First-principles data

MgI2 on PdS2
functional: r²SCAN+rVV10 with HSE06 band edges
remark: this method failed a lab check: barrier for holes
hole barrier from the lower sheet into the upper: 0.572 eV

Ti3Zn2Al2 intermetallic (Cmmm, No. 65)
functional: r2SCAN
elastic constant (C11): 219 GPa
elastic constant (C12): 70.8 GPa
elastic constant (C13): 77.5 GPa
elastic constant (C22): 228 GPa
elastic constant (C23): 58.7 GPa
elastic constant (C33): 206 GPa

ZrNi5B2 (zirconium nickel boride) (Immm, No. 71)
functional: r2SCAN
plasma frequency: 4.02 eV
rms Fermi velocity: 4.12 ×10⁵ m/s
resistivity times mean free path: 13.2 ×10⁻¹⁶ Ω m²
lowest plasma frequency: 2.98 eV
highest plasma frequency: 4.80 eV
resistivity times mean free path along best axis: 9.49 ×10⁻¹⁶ Ω m²

α-IrV (Cmmm, No. 65)
functional: r2SCAN
unscreened plasma energy of free electrons: 3.30 eV
least unscreened plasma energy over polarisations: 2.73 eV
lowest plasmon: 12.34 eV
sunlight absorbed by an opaque piece: 40 %
daylight through a 10 nm film: 9 %
width of hyperbolic range: 0.00 eV